Calculated properties

Formula; Symmetry; System; Theory; Remark; Result
CaGe(BO₃)₂; R-3; Ca-site Er; r2SCAN with HSE06 band edges; 4f levels left out; "(1-/1+) thermodynamic transition level above the valence band edge 5.17 eV; (1-/1+) thermodynamic transition level below the conduction band edge 1.53 eV"
rhombohedral antimony triiodide; R-3; Sb-site Al; HSE06; further charges may be stable; "(1-/0) thermodynamic transition level above the valence band edge 2.43 eV; (1-/0) thermodynamic transition level below the conduction band edge 0.19 eV; (2-/1-) thermodynamic transition level above the valence band edge 2.45 eV; (2-/1-) thermodynamic transition level below the conduction band edge 0.16 eV"
magnesium metaphosphate; C2/c; Mg-site Cu, site 4c at 0.25 0.25 0; HSE06; -; "(0/1+) thermodynamic transition level above the valence band edge 0.60 eV; (0/1+) thermodynamic transition level below the conduction band edge 7.14 eV; (1-/0) thermodynamic transition level above the valence band edge 4.69 eV; (1-/0) thermodynamic transition level below the conduction band edge 3.05 eV"
BaMgTe₂; Pnma; Te-site I, site 4c at 0.13 0.25 0.75; HSE06; -; "(0/1+) thermodynamic transition level above the valence band edge 1.93 eV; (0/1+) thermodynamic transition level below the conduction band edge 0.02 eV"
HfZrO4; Pc; F on O's site next to a vacancy of Hf, an ordered alloy; r2SCAN; "F_O–v_Hf(+1) can rearrange into a lower defect; the host may rearrange around F_O–v_Hf(+1); the host may rearrange around F_O–v_Hf(0); F_O–v_Hf can rearrange into a lower defect"; (0/1+) thermodynamic transition level above the valence band edge 0.33 eV
monoclinic zirconia; P2₁/c; Zr vacancy defect adjacent to Zr-site Hf; r2SCAN; "the host may rearrange around Hf_Zr–v_Zr(0); the host may rearrange around Hf_Zr–v_Zr(-1); Hf_Zr–v_Zr can rearrange into a lower defect"; (1-/0) thermodynamic transition level above the valence band edge 1.12 eV
HgGa₄As₄Se; R3m; As-site C, site 3a at 0 0 0.85; HSE06; -; "(1-/0) thermodynamic transition level above the valence band edge 0.02 eV; (1-/0) thermodynamic transition level below the conduction band edge 0.96 eV"
CuBSeS; Cc; B-site Be; HSE06; -; "(1-/0) thermodynamic transition level above the valence band edge 0.07 eV; (1-/0) thermodynamic transition level below the conduction band edge 2.31 eV"
B-tantalum pentoxide; -; W in an interstitial position; HSE06; further charges may be stable; "(1+/2+) thermodynamic transition level above the valence band edge 3.51 eV; (1+/2+) thermodynamic transition level below the conduction band edge 1.19 eV; (0/1+) thermodynamic transition level above the valence band edge 3.70 eV; (0/1+) thermodynamic transition level below the conduction band edge 1.00 eV"
BaZnO2; P3121; interstitial Ba; r2SCAN with HSE06 band edges; further charges may be stable; "(1+/2+) thermodynamic transition level above the valence band edge 3.83 eV; (1+/2+) thermodynamic transition level below the conduction band edge 0.11 eV; (0/1+) thermodynamic transition level below the conduction band edge 0.03 eV"
HfSnS₃; Pnma; Hf vacancy defect; HSE06; further charges may be stable; "(2-/0) thermodynamic transition level above the valence band edge 0.62 eV; (2-/0) thermodynamic transition level below the conduction band edge 1.05 eV; (4-/2-) thermodynamic transition level above the valence band edge 1.10 eV; (4-/2-) thermodynamic transition level below the conduction band edge 0.57 eV"
baddeleyite-type titanium dioxide; -; Ti vacancy defect; r2SCAN with HSE06 band edges; further charges may be stable; "(1+/2+) thermodynamic transition level above the valence band edge 0.60 eV; (1+/2+) thermodynamic transition level below the conduction band edge 3.24 eV; (0/1+) thermodynamic transition level above the valence band edge 0.78 eV; (0/1+) thermodynamic transition level below the conduction band edge 3.06 eV; (4-/0) thermodynamic transition level above the valence band edge 1.59 eV; (4-/0) thermodynamic transition level below the conduction band edge 2.25 eV"
HgCd2S3; Cmc21; Fe on Cd's site; HSE06; -; "(0/1+) thermodynamic transition level above the valence band edge 0.66 eV; (0/1+) thermodynamic transition level below the conduction band edge 0.95 eV"
inverse spinel MgGa2O4; Imma; Li on Mg's site; DD-RSH-CAM; further charges may be stable; "(1-/0) thermodynamic transition level above the valence band edge 2.31 eV; (1-/0) thermodynamic transition level below the conduction band edge 3.83 eV"
calcium thiogallate; Fddd; S on the Ga site, site 32h at 0.12 0.26 0.75; HSE06; further charges may be stable; "(1+/2+) thermodynamic transition level above the valence band edge 0.52 eV; (1+/2+) thermodynamic transition level below the conduction band edge 3.43 eV; (0/1+) thermodynamic transition level above the valence band edge 1.44 eV; (0/1+) thermodynamic transition level below the conduction band edge 2.51 eV; (1-/0) thermodynamic transition level above the valence band edge 1.78 eV; (1-/0) thermodynamic transition level below the conduction band edge 2.17 eV"
karrooite (magnesium dititanate); -; Mg-site Li; r2SCAN with HSE06 band edges; further charges may be stable; "(1-/0) thermodynamic transition level above the valence band edge 0.96 eV; (1-/0) thermodynamic transition level below the conduction band edge 3.52 eV"
rutile germanium dioxide; -; O-site N adjacent to Ge-site Al; HSE06; Al_Ge–N_O(+3) has rearranged away from the named sites; "(1-/3+) thermodynamic transition level above the valence band edge 1.14 eV; (1-/3+) thermodynamic transition level below the conduction band edge 2.60 eV"
ordered Sr₀.₅Ca₀.₅P; P-62m; P-site Se, site 4h at 1/3 2/3 0.31; HSE06; -; "(0/1+) thermodynamic transition level above the valence band edge 0.23 eV; (0/1+) thermodynamic transition level below the conduction band edge 0.91 eV; (1-/0) thermodynamic transition level above the valence band edge 0.49 eV; (1-/0) thermodynamic transition level below the conduction band edge 0.65 eV"
Ba3ZnON2; P4/mmm; O vacancy; HSE06; further charges may be stable; "(1+/2+) thermodynamic transition level above the valence band edge 0.08 eV; (1+/2+) thermodynamic transition level below the conduction band edge 1.21 eV; (0/1+) thermodynamic transition level above the valence band edge 1.20 eV; (0/1+) thermodynamic transition level below the conduction band edge 0.09 eV"
BaW₂TeO₉; P2₁; O-site F, site 2a at 0.01 0.14 0.7; HSE06; -; "(0/1+) thermodynamic transition level above the valence band edge 3.89 eV; (0/1+) thermodynamic transition level below the conduction band edge 0.72 eV; (1-/0) thermodynamic transition level above the valence band edge 3.94 eV; (1-/0) thermodynamic transition level below the conduction band edge 0.67 eV"
Li4SeO5; C2/c; C on O's site, site 8f at 0.09 0.18 0.93; HSE06; -; "(1+/2+) thermodynamic transition level above the valence band edge 1.05 eV; (1+/2+) thermodynamic transition level below the conduction band edge 3.75 eV; (0/1+) thermodynamic transition level above the valence band edge 2.71 eV; (0/1+) thermodynamic transition level below the conduction band edge 2.10 eV"
SrSi₇N₁₀; Pc; Sr-site Tb; HSE06; "further charges may be stable; 4f levels left out"; "(0/1+) thermodynamic transition level above the valence band edge 3.99 eV; (0/1+) thermodynamic transition level below the conduction band edge 1.33 eV; (1-/0) thermodynamic transition level above the valence band edge 4.38 eV; (1-/0) thermodynamic transition level below the conduction band edge 0.94 eV; (3-/1-) thermodynamic transition level above the valence band edge 4.53 eV; (3-/1-) thermodynamic transition level below the conduction band edge 0.80 eV"
Lu2SiO5; P21/c; Mg on Lu's site, site 4e at 0.03 0.12 0.23; r2SCAN with HSE06 band edges; further charges may be stable; "(1-/0) thermodynamic transition level above the valence band edge 0.98 eV; (1-/0) thermodynamic transition level below the conduction band edge 5.37 eV"
Zr₃O₃N₂; Cm; H in an interstitial position; DD-RSH-CAM; -; "(1-/1+) thermodynamic transition level above the valence band edge 3.44 eV; (1-/1+) thermodynamic transition level below the conduction band edge 1.15 eV"
4H-silicon carbide; -; Si vacancy defect adjacent to Si-site Ti; r2SCAN; "Ti_Si–v_Si(-1) can rearrange into a lower defect; Ti_Si–v_Si can rearrange into a lower defect"; (2-/1-) thermodynamic transition level above the valence band edge 1.76 eV
BeSnAsP; I2₁2₁2₁; Sn-site Cr; r2SCAN with HSE06 band edges; further charges may be stable; "(1-/0) thermodynamic transition level above the valence band edge 0.67 eV; (1-/0) thermodynamic transition level below the conduction band edge 0.70 eV"
Hg₂(AsO₄)F; C2/c; O-site N, site 8f at 0.2 0.34 0.68; DD-RSH-CAM; -; "(1-/0) thermodynamic transition level above the valence band edge 2.83 eV; (1-/0) thermodynamic transition level below the conduction band edge 0.92 eV"
β-Ga2O3; C2/m; Be on Ga's site next to Zn on Ga's site; PBE0; "the host may rearrange around Be_Ga–Zn_Ga(+2); the host may rearrange around Be_Ga–Zn_Ga(+1)"; (1+/2+) thermodynamic transition level above the valence band edge 0.81 eV
ordered Bi₂Se₁.₅S₁.₅; Pmc2₁; Se-site F, site 2a at 0 0.05 0.71; r2SCAN+rVV10 with HSE06 band edges; further charges may be stable; "(1-/1+) thermodynamic transition level above the valence band edge 1.61 eV; (1-/1+) thermodynamic transition level below the conduction band edge 0.07 eV"
Cu₂GaBS₄; I-4; S on the B site; HSE06; -; "(3-/2-) thermodynamic transition level above the valence band edge 1.99 eV; (3-/2-) thermodynamic transition level below the conduction band edge 1.09 eV"
BaSbO(BO₃); Pnma; B-site Si; r2SCAN with HSE06 band edges; -; "(0/1+) thermodynamic transition level above the valence band edge 2.66 eV; (0/1+) thermodynamic transition level below the conduction band edge 2.18 eV; (1-/0) thermodynamic transition level above the valence band edge 4.56 eV; (1-/0) thermodynamic transition level below the conduction band edge 0.28 eV"
MgB₁₂C₂; Imma; B vacancy defect, site 8h at 0 0.09 0.68; HSE06; further charges may be stable; "(1+/2+) thermodynamic transition level above the valence band edge 0.37 eV; (1+/2+) thermodynamic transition level below the conduction band edge 2.57 eV; (0/1+) thermodynamic transition level above the valence band edge 0.87 eV; (0/1+) thermodynamic transition level below the conduction band edge 2.07 eV; (1-/0) thermodynamic transition level above the valence band edge 1.78 eV; (1-/0) thermodynamic transition level below the conduction band edge 1.16 eV"